Calculations on Rh2AgGe [Fm-3m, no. 225] with HSE06 yield a calculated band gap of 0.00 eV. Calculations on Cs4Th2(P2S6)3 [P-1, no. 2] with HSE06 yield a calculated band gap of 3.51 eV. With r2SCAN, we obtain for La6FeTl2 [C2/m, no. 12] a calculated band gap of 0.00 eV. Calculations on Rb3ScBr6 [R-3, no. 148] with r2SCAN yield a calculated band gap of 3.85 eV. Calculations on SnGe7Si4 [P1, no. 1] (-0.8% (001) biaxial strain) with HSE06 yield a calculated band gap of 0.89 eV. With r²SCAN+rVV10, we obtain for double perovskite Ba2CaTeO6 a calculated band gap of 4.24 eV. With HISS+SOC, we obtain for TiSnSeTe3 [P3m1, no. 156] a calculated band gap of 0.00 eV. With r2SCAN, we obtain for BaMn3S4 [Pa-3] a calculated band gap of 1.95 eV. Calculations on La2O3 [Pnma] with HSE06 yield a calculated band gap of 3.84 eV. Experiment gives La2O3 (hexagonal, P-3m1) a band gap of 5.8 eV. With r²SCAN+rVV10, we obtain for Ba4AsSe3 [I4/mmm, no. 139] a calculated band gap of 0.00 eV. With HSE06, we obtain for Nb3Pt [Pm-3n] (on the lattice of Hf3Pt) a calculated band gap of 0.00 eV. In experiments on unstrained Nb3Pt (A15, Pm-3n), the band gap is 0 eV (a metal, no gap). With r²SCAN+rVV10, we obtain for C6H2F4 [P21/c, no. 14] (at 2 GPa) a calculated band gap of 3.93 eV.